Task: estimate the r2SCAN meta-GGA result for SnCuDy3S7 (space group P6_3, hexagonal).
Answer: B/G 2.11, longitudinal sound velocity v_L 4.29 km/s, transverse speed of sound 2.32 km/s, Debye-averaged speed of sound 2.58 km/s, T_Debye 278 K and minimum lattice thermal conductivity 0.65 W/m-K

Task: estimate the r2SCAN shifted to the HSE06 gap result for YK2F5 (space group Pnma, orthorhombic).
Answer: optical absorption edge at 1 μm⁻¹ (direct transitions only) 9.43 eV, theoretical absorption onset relative to the band gap 0.21 eV, optical absorption edge at 10 μm⁻¹ (direct transitions only) 10.14 eV, direct contribution to the absorption coefficient at 589 nm 0.00 per μm and ideal PCE at 0.5 μm absorber thickness (direct transitions only) 0.0 %

Task: estimate the r2SCAN with HSE06 band edges result for F_S in Ga2Ag2Se3S (space group C2, monoclinic).
Answer: no-phonon line energy for hole trapping by the defect in charge state -1 0.88 eV, reorganisation energy λ for hole capture by a centre of charge -1 0.30 eV, mean phonon energy ħω for hole capture at q = -1 18 meV, Huang–Rhys factor S (lower bound, hole capture, q = -1) 17.1, classical activation energy for non-radiative capture of a hole by the defect with charge -1 0.27 eV and PL peak position for radiative hole capture by the -1 charge state 0.58 eV

Task: estimate the r2SCAN+rVV10+SOC result for SbAs3S2Se4 (space group Cm, monoclinic).
Answer: volume 24.5 A^3/atom

Q: What does r2SCAN meta-GGA give for Hf2PaLi3Se6 (space group C2/m, monoclinic)?
A: The shortest Li–Se bond length is 2.65 angstrom, the shortest Hf–Se bond length is 2.70 angstrom and the shortest Pa–Se bond length is 2.85 angstrom.

Experiment gives TeI (α, P-1) a Debye temperature of 111 K (calorimetric, low-temperature limit, from 1.5 to 5 K).
Task: estimate the r2SCAN+rVV10 result for β-TeI.
Answer: B/G 1.77, longitudinal sound velocity v_L 2.21 km/s, transverse speed of sound 1.25 km/s, Debye-averaged speed of sound 1.40 km/s, T_Debye 123 K and minimum lattice thermal conductivity 0.23 W/m-K

Task: estimate the r2SCAN+rVV10 result for C19H14O2S3 (space group P-1, triclinic).
Answer: hole effective mass at 9° from [1−11] 4.2 m0 and hole effective mass m_h* at 14° from [100] 43 m0

Task: estimate the r2SCAN meta-GGA result for Al2O3 (space group P-31c, trigonal).
Answer: principal component of the electric field gradient at the oxygen site -3.18 ×10²¹ V/m², (V_xx − V_yy)/V_zz at the O site 0.73, abs(C_Q) for O 1.97 MHz and highest NQR transition frequency for O 0.545 MHz

Q: What does r2SCAN meta-GGA give for GaCuRhMn (space group F-43m, cubic)?
A: The formation energy from the elements is -0.38 eV per atom.

Task: estimate the r2SCAN meta-GGA result for AuRh3Ge4 (space group Pm, monoclinic).
Answer: volume 15.9 A^3/atom

Q: What does AM05 give for NbNaK2Se4 (space group I-42m, tetragonal)?
A: The minimum optical phonon frequency ω_min at the Γ point (imaginary modes negative) is 55.77 cm^-1.

Q: What does r2SCAN+U give for InFe3Sr4O12 (space group Im-3m, cubic)?
A: The plasma energy is 2.79 eV, the rms electron group velocity at E_F is 6.69 ×10⁵ m/s, the resistivity–mean free path product (ρλ) is 44.4 ×10⁻¹⁶ Ω m² and the charge-current spin polarization P_j is 100 %.

Task: estimate the HSE06+D3 result for In5Ga3Se7S (space group P3m1) (+2.4% biaxial strain in the (0001) plane).
Answer: a-axis lattice constant 3.991 angstrom, unit-cell edge length c 33.30 angstrom, calculated density 4.944 g/cm3, mean nearest-neighbour distance 2.580 angstrom, shortest Se–neighbor distance in the first coordination shell 2.529 angstrom and longest Se bond length in the first coordination shell 2.631 angstrom

Q: What does r2SCAN with the coupling to phonons give for K2Pd4P3 (space group I-4m2)?
A: The electronic heat capacity coefficient calculated with r2SCAN, after any correction for spin-orbit interaction is 45.19 mJ/(mol K²).

Q: What does r2SCAN+rVV10 and r2SCAN give for GaTe (space group R3m, rhombohedral)?
A: The highest electromechanical coupling k² in the thickness-shear mode is 0.5 %, the largest thin-film piezoelectric coefficient e_31,f is 0.14 C/m² and the highest figure of merit for piezoelectric energy harvesting is 0.2 GPa.

Task: estimate the r2SCAN meta-GGA result for LaY2Pd2AgIn3 (space group Amm2).
Answer: shortest Ag–In bond length 2.80 angstrom, shortest Pd–In bond length 2.84 angstrom, shortest Y–Pd bond length 3.05 angstrom and shortest La–Pd bond length 3.08 angstrom